zinc-blende CdSe (F-43m) | PBE | unit cell volume (Z = 4) 238.5 Å³
Li2MgNi3H9 (P-3m1) | vdW-DF-C09 | volume of the unit cell 103.5 Å³ | number of formula units Z 1
Ge3Si7 (Cm) | r2SCAN | conventional cell volume 416.2 Å³ | number of atoms in the cell 20 | volume per atom 20.81 Å³
Y5LaN6 (C2/m, #12) | PET-MAD-S 1.6 (machine-learned potential) | unit cell volume (Z = 2) 367.9 Å³ | volume per atom 15.33 Å³
CdZnS2 (P-4m2) | PBE | cell volume (4 atoms) 92.53 Å³
LaNa3As2 (P-3m1, #164) | r2SCAN | unit cell volume (6 atoms) 143.5 Å³ | volume per atom 23.92 Å³
Mo4Nb5Ta3 (I4/mmm, #139) | SevenNet-l3i5 (machine-learned potential) | unit cell volume (24 atoms) 418.2 Å³
Sb2AgTe4 (P3m1, #156) | rev-vdW-DF2 | cell volume V 220.4 Å³ | number of atoms in the cell 7
Ti2MnPt2CuMg2 (P-4m2) | r2SCAN | cell volume 117.0 Å³ | number of atoms in the cell 8 | volume per atom 14.63 Å³
cubic TiPbO3 (Pm-3m, #221) | revTPSS | cell volume (5 atoms) 61.04 Å³
Pt2SSe3 (P21/m, #11) | PBE+D3(BJ) | unit cell volume 231.0 Å³ | number of formula units Z 2
CuLiS (P63/mmc, #194) | r2SCAN+rVV10 | unit cell volume 86.88 Å³ | number of atoms in the cell 6 | volume per atom 14.48 Å³
CuKCsBrCl6 (P4/nmm, #129) | MACE-MPA-0 (machine-learned potential) | unit-cell volume (Z = 2) 637.7 Å³ | volume per atom 31.89 Å³
Rh2Ru4NbTa (P4/mmm, #123) | r2SCAN | unit cell volume 115.8 Å³ | number of formula units Z 1
Na2Cs2OAt2 (I4/mmm, #139) | HSE06 | unit cell volume 528.5 Å³ | number of formula units Z 2 | volume per atom 37.75 Å³
Bi2ZnCa (I4/mmm, #139) | r2SCAN | cell volume V 444.0 Å³ | number of atoms in the cell 16